First-principles data

r²SCAN predicts that orthorhombic Y₂Fe₃Ga₉ [Cmcm] has an energy of formation of -0.35 eV/atom.